Calculated properties

Q: What does r²SCAN give for Ag5ZnGa2 (space group Immm)?
A: The Ag 4d electron count per atom (filled states) is 9.8, the silver 4d band centre (filled states only, Fermi level at zero) is -5.29 eV, the Zn 3d electron count per atom (filled states) is 10, the zinc 3d band centre (filled states only, Fermi level at zero) is -7.89 eV, the Ga 4s electron count per atom (filled states) is 1.4 and the gallium 4s band centre (filled states only, Fermi level at zero) is -6.31 eV.

Task: estimate the r²SCAN result for LaRuSbO (space group P4/nmm).
Answer: reflectivity (450 nm) 41 %, reflectivity (550 nm) 40 %, reflectivity (633 nm) 52 % and reflectivity (650 nm) 53 %

Q: What does GGA-PBEsol give for HfZn₇ (space group Fm-3m)?
A: The bulk modulus K is 93 GPa.

Task: estimate the r²SCAN result for ScFeAl (space group Imma).
Answer: density of states at the Fermi level 0.69 per eV per atom

Q: What does GGA-PBEsol give for AgPt2Zn2Ga2 (space group R-3m)?
A: The frequency of the lowest Γ-point optical mode (negative values denote imaginary frequencies) is 56.63 1/cm, the ρab (phonon-limited, 300 K) is 8.391 μΩ-cm, the ρc (phonon-limited, 300 K) is 39.51 μΩ-cm, the λe-ph is 0.391 and the mean free path of electrons at room temperature is 11.95 nm.

Task: estimate the r²SCAN result for the dilute limit of Ag doping in orthorhombic SrRuO₃ (remark: it replaces Sr).
Answer: solution energy referenced to the solute chemical potential at saturation 0.81 eV and volume difference relative to the pure host -4.0 Å³ per solute atom

Task: estimate the HSE result for FePa₄O₁₀ (space group I4/m).
Answer: computed Eg (one spin channel) 3.72 eV

Task: estimate the HSE result for Ir₃Zn (space group P-6m2).
Answer: formation energy 0.0 eV/atom